DFT results

crystal  space group  theory  inversion energy by r2SCAN (negative if inverted) [eV]
NiGe3P4  I-42m  r2SCAN with spin-orbit coupling  0.19
BaAgCdGaPo4  I-4  r2SCAN with spin-orbit coupling  -0.81